Calculated properties

BiTeBr/In2Se3-oct bilayer; HSE06 with r2SCAN's spin-orbit shift; calculated band gap E_g of In₂Se₃-oct 1.50 eV; calculated band gap E_g of BiTeBr 1.41 eV
SmBCO (Cu₃SmBa₂O₇); HSE06 (remark: 4f moments left out); largest magnitude of the magnetisation integrated over one Cu-centred atomic sphere 0.68 μ_B
Al₅PdRhBa (Imm2); r²SCAN; absorption cross section per unit volume of a small sphere in water from 400 to 700 nm 24 μm²/μm³; absorption cross section per unit volume of a small sphere in water from 700 to 1350 nm 5.1 μm²/μm³
Au₂CuPt₃ (P3̄m1); r²SCAN; bulk modulus B 211 GPa
Zr₂ScYN₄ (Imma); r²SCAN; plasma frequency 5.61 eV; √⟨v_F²⟩ 8.08 ×10⁵ m/s; product of resistivity and mean free path 13.2 ×10⁻¹⁶ Ω m²; minimum plasma frequency 5.43 eV; ω_p,max 5.78 eV; electrical resistivity times electron mean free path (ρ·λ) for transport along the best axis 12.6 ×10⁻¹⁶ Ω m²
AuAg₄F (P4/mmm); r²SCAN; average partial charge on silver by Bader partitioning 0.24 e; average partial charge on gold by Bader partitioning -0.22 e; average partial charge on fluorine by Bader partitioning -0.76 e
wurtzite GaN (P63mc), O on N's site next to Zn on Ga's site; HSE06 (remark: shallow levels aren't counted); lowest-energy charge state throughout the bandgap 0 e
Ti2IrPt (P4/mmm); r²SCAN; shortest Ti–Ir bond length 2.69 Å; shortest Ti–Pt bond length 2.80 Å
TiZrCa₂N₄ (P2/m); r²SCAN; electron effective mass 0.35 m0
LaAlB₂O₆ (C2/c); r2SCAN+rVV10; net magnetic moment μ 0.00 μB per atom
Al5N2P2As (R3m), -2% uniaxial strain along [1-100]; LDA; D(E) averaged from about 0.2 eV below to about 0.2 eV above E_F 0.063 states/eV per atom
CuAl2-type Fe₂B, Cu at infinite dilution; r²SCAN (remark: it replaces Fe; with a chemical potential of -0.19 eV for the replaced atom); solution energy relative to the elemental solute 0.69 eV
TiSiO₄ (I4̄), +1.5% (001) biaxial strain; MACE-MPA-0 (machine-learned potential) (remark: doubtful: it relaxed to a cell whose proportions differ from the given one's by over 8%); total energy per atom referenced to zero strain 10.06 meV/atom; average in-plane normal stress (+ tensile, − compressive) -1.887 GPa
TmSO₅H (P2₁/c); r2SCAN shifted to the HSE06 gap (remark: 4f levels left out); photon energy at which the direct absorption coefficient reaches 1 μm⁻¹ 8.07 eV; calculated optical absorption onset relative to E_g 0.29 eV; photon energy at which the direct absorption coefficient reaches 10 μm⁻¹ 8.30 eV; coefficient of direct absorption for 589 nm light 0.00 per μm; theoretical maximum power conversion efficiency of a 0.5 μm thick solar cell from direct absorption 0.0 %
PuBaO₃ (Pnma); r²SCAN; magnetisation μ_0M 0.55 T
AlNiFrF₆ (Imma); r2SCAN+U; per-axis rms displacement of Fr atoms from equilibrium at 298 K 0.134 Å; per-axis rms displacement of Ni atoms from equilibrium at 298 K 0.077 Å; per-axis rms displacement of Al atoms from equilibrium at 298 K 0.074 Å; per-axis rms displacement of F atoms from equilibrium at 298 K 0.109 Å
ZnGa (R-3m); GGA-PBEsol; basal-plane resistivity scaling figure of merit (ρ_0λ) 6.086 10⁻¹⁶ Ω m²; ρ_0λ along c 10.20 10⁻¹⁶ Ω m²
Ga₅N₂PSb₂ (R3m); PET-MAD-S 1.6 (machine-learned potential); bulk modulus B 73 GPa
Ni₂Y₅Si (I4/mcm); r²SCAN; hyperbolic spectral bandwidth Δ(ħω) 0.00 eV; mean imaginary dielectric constant ε₂ due to interband transitions at wavelengths of 800 to 2500 nm 38
Sn₄P₃ (R3̄m); r²SCAN; r.m.s. amplitude of thermal vibration of Sn along the c-axis at T = 298 K 0.097 Å; rms thermal displacement of Sn atoms normal to the c axis at 298 K 0.099 Å; r.m.s. amplitude of thermal vibration of P along the c-axis at T = 298 K 0.097 Å; rms thermal displacement of P atoms normal to the c axis at 298 K 0.090 Å
Ga₃Zn₄PdLa₂ (P4̄m2); r²SCAN; reflectivity at 450 nm 52 %; reflectivity at 550 nm 59 %; reflectivity at 633 nm 59 %; reflectivity at 650 nm 60 %
TaO₂F (Imma); r²SCAN; stiffness coefficient c44 52.0 GPa; stiffness coefficient c55 170 GPa; stiffness coefficient c66 51.7 GPa
Ru₃Pu₅ (I4/mcm); r²SCAN; absorption cross section per unit volume of a small sphere in water from 400 to 700 nm 11 μm²/μm³; absorption cross section per unit volume of a small sphere in water from 700 to 1350 nm 3.2 μm²/μm³
Au₂CoLa₈ (C2/m); r²SCAN; calculated band gap 0.00 eV